Simulation summary

Within DFT-r2SCAN, Pt₆Ca₂GeP (space group Pmmn) is found to have an Im ε_inter at ħω = 0.5 eV of 98, an Im ε_inter at ħω = 0.75 eV of 58, an Im ε_inter at ħω = 1 eV of 31, an Im ε_inter at ħω = 1.25 eV of 20, an Im ε_inter at ħω = 1.5 eV of 16 and an Im ε_inter at ħω = 2 eV of 16.